Computed values

When single-layer Bi₂Se₃ contacted by Ni(100) is calculated with r2SCAN+rVV10 with HSE06 band edges (remark: the sheet didn't stay whole; this method failed a lab check: a barrier's change between two contacts, against spectra), the hole barrier height is 1.507 eV.
When the 4H-SiC–Si₀.₈La₀.₂O₁.₉ interface is calculated with r2SCAN with hybrid band edges (remark: a learned potential made the glass), the ΔE_v (barrier for holes from 4H-SiC into Si₀.₈La₀.₂O₁.₉) is 2.586 eV.
When the Sn₃Ni/ZrO₂ interface is calculated with r2SCAN with HSE06 band edges (remark: a learned potential made the glass; doubtful), the hole barrier height is 3.62 eV.
We ran r2SCAN with HSE06 band edges on the crystalline Hf₃TaN₄/HfO₂ interface, interfacial oxygen 2 nm⁻² (remark: a learned potential made the glass; doubtful) and found that its hole barrier height is 4.078 eV.
We ran r2SCAN with HSE06 band edges on the crystalline HfAlN₂/HfO₂ interface, interfacial oxygen 7 nm⁻² (remark: a learned potential made the glass; doubtful) and found that its hole barrier height is 2.573 eV.
We ran r2SCAN with hybrid band edges on the GaN–In₀.₆Sc₀.₄O₁.₅ interface (remark: a learned potential made the glass) and found that its ΔE_v (barrier for holes from GaN into In₀.₆Sc₀.₄O₁.₅) is 1.083 eV.
We ran r2SCAN with HSE06 band edges on Ag3Mo on amorphous ZrO2 (remark: a learned potential made the glass; doubtful) and found that its hole barrier height is 3.88 eV.
When the PtRe/ZrO₂ interface is calculated with r2SCAN with HSE06 band edges (remark: a learned potential made the glass; doubtful), the hole barrier height is 3.307 eV.
When the GaN–Y₀.₈Hf₀.₂O₀.₉₇N₀.₄₂ interface is calculated with r2SCAN with hybrid band edges (remark: a learned potential made the glass), the ΔE_v (barrier for holes from GaN into Y₀.₈Hf₀.₂O₀.₉₇N₀.₄₂) is -0.298 eV.
When the largely disordered NbNi/ZrO₂ interface, interfacial oxygen 4.5 nm⁻² is calculated with r2SCAN with HSE06 band edges (remark: a learned potential made the glass; doubtful), the hole barrier height is 3.935 eV.
We ran r2SCAN with HSE06 band edges on MoNi on amorphous SiO2 (remark: a learned potential made the glass; doubtful) and found that its hole barrier height is 5.003 eV.
When Ga on F-terminated diamond(001) is calculated with r2SCAN with HSE06 band edges (remark: this method failed its lab check), the hole barrier height is 3.89 eV.
We ran r2SCAN with hybrid band edges on amorphous Sn2Ta2O9 on GaN (remark: a learned potential made the glass) and found that its ΔE_v (barrier for holes from GaN into Sn₂Ta₂O₉) is 1.181 eV.
When the 4H-SiC–Be₀.₉Ca₀.₁O interface is calculated with r2SCAN with hybrid band edges (remark: a learned potential made the glass), the ΔE_v (barrier for holes from 4H-SiC into Be0.9Ca0.1O) is 2.942 eV.
When the crystalline Ag₃Ru/Al₂O₃ interface, interfacial oxygen 2 nm⁻² is calculated with r2SCAN with HSE06 band edges (remark: a learned potential made the glass; doubtful), the hole barrier height is 3.105 eV.
We ran r2SCAN with HSE06 band edges on Ti3Y on amorphous ZrO2 (remark: a learned potential made the glass; doubtful) and found that its hole barrier height is 4.32 eV.
We ran r2SCAN with HSE06 band edges on crystalline Zr3Mo on amorphous ZrO2 with 4.5 O/nm² between them (remark: a learned potential made the glass; doubtful) and found that its hole barrier height is 4.298 eV.
We ran r2SCAN with hybrid band edges on the GaN–Mg₀.₆P₀.₄O₁.₆ interface (remark: a learned potential made the glass) and found that its ΔE_v (barrier for holes from GaN into Mg₀.₆P₀.₄O₁.₆) is 1.655 eV.
We ran r2SCAN with hybrid band edges on the GaN–Y₀.₇Ga₀.₃O₁.₅ interface (remark: a learned potential made the glass) and found that its ΔE_v (barrier for holes from GaN into Y₀.₇Ga₀.₃O₁.₅) is 1.147 eV.
When the crystalline Ir₃Be/ZrO₂ interface is calculated with r2SCAN with HSE06 band edges (remark: a learned potential made the glass; doubtful), the hole barrier height is 3.193 eV.
When the Ga₃Ru/Al₂O₃ interface is calculated with r2SCAN with HSE06 band edges (remark: a learned potential made the glass; doubtful), the hole barrier height is 4.606 eV.
We ran r2SCAN with HSE06 band edges on the AlHf/HfO₂ interface (remark: a learned potential made the glass; doubtful) and found that its hole barrier height is 4.31 eV.
We ran r2SCAN+rVV10 with HSE06 band edges on P-31m Ta2N(10-10) on I-43d Bi4Si3O12(100) (remark: this method failed a lab check: a barrier's change between two metals on one substrate) and found that its hole barrier height is 2.76 eV.
We ran r2SCAN with HSE06 band edges on the crystalline Ti₃MoN₄/Al₂O₃ interface, interfacial oxygen 7 nm⁻² (remark: a learned potential made the glass; doubtful) and found that its hole barrier height is 2.518 eV.